Simulation summary

CrTi2Te4 (space group C2/m, #12) / r²SCAN / cell volume: 354.6 Å³ / number of atoms in the cell: 14
Cr6PdPtN2 (space group Fm-3m, #225) / MACE-MPA-0 (machine-learned potential) / cell volume: 449.9 Å³ / number of atoms in the cell: 40 / volume per atom: 11.25 Å³
Sr2NiSi (space group P63/mmc) / r²SCAN / cell volume (8 atoms): 244.2 Å³ / volume per atom: 30.52 Å³
LiMnTe2 (space group Pnnm, #58) / r²SCAN / cell volume: 193.5 Å³ / number of formula units Z: 2
AcRh2Ge2 (space group I4/mmm) / r²SCAN / cell volume (Z = 2): 197.9 Å³
Cs2HfClBr5 (space group I4mm, #107) / PBEsol / cell volume: 618.2 Å³ / number of atoms in the cell: 18 / volume per atom: 34.34 Å³
Mg4Pt2PdIn (space group R-3m, #166) / HISS / cell volume (hexagonal axes, Z = 3): 405.0 Å³
Ba4Sr3Ca2 (space group C2/m) / r²SCAN / cell volume (18 atoms): 1014 Å³
HfMoCo5Zn2Sn (space group C2/m, #12) / r²SCAN / cell volume: 537.6 Å³ / number of formula units Z: 4
Zn3Ga2O6 (space group R3m, #160) / PET-OMat-S (machine-learned potential) / cell volume (hexagonal axes, 33 atoms): 382.6 Å³ / volume per atom: 11.59 Å³
Y2ReRu3 (space group P63/mmc, #194) / r²SCAN / cell volume (12 atoms): 214.0 Å³
IrPtZn5 (space group P4/mmm) / r²SCAN / cell volume (Z = 1): 106.2 Å³ / volume per atom: 15.17 Å³
Hf2MoTl (space group Cmmm, #65) / MS-PBEl / cell volume (Z = 2): 159.9 Å³
Ag2PtF6 (space group R-3, #148) / PET-MAD-S 1.6 (machine-learned potential) / cell volume (hexagonal axes, Z = 3): 386.0 Å³ / volume per atom: 14.30 Å³
Mg2Zn2SiGeO8 (space group Imm2, #44) / PBEsol / cell volume: 277.1 Å³ / number of formula units Z: 2
NaFeAs (space group P4/nmm, #129) / PBEsol / cell volume: 102.9 Å³ / number of formula units Z: 2
In5As3Sb2 (space group R3m, #160) / PBEsol / cell volume (hexagonal axes): 920.9 Å³ / number of formula units Z: 3
LiAsBr4 (space group C2/m, #12) / MACE-MPA-0+D3(BJ) (machine-learned potential) / cell volume (12 atoms): 319.6 Å³
NbCr5Mo6 (space group Immm, #71) / PET-OMat-S (machine-learned potential) / cell volume: 342.7 Å³ / number of formula units Z: 2
Ti2CoNi3Al6 (space group I4mm, #107) / r²SCAN / cell volume: 313.8 Å³ / number of formula units Z: 2
RbF2 (space group I4/mmm, #139) / r²SCAN / cell volume (6 atoms): 115.6 Å³ / volume per atom: 19.26 Å³
Ca3PCl3 perovskite / PET-MAD-S 1.6 (machine-learned potential) / cell volume (Z = 1): 183.8 Å³
Na2SbPN4 (space group I-4, #82) / PBEsol / cell volume: 208.5 Å³ / number of atoms in the cell: 16
FeGa3 (space group P42/mnm, #136) / PBE / cell volume: 257.9 Å³ / number of formula units Z: 4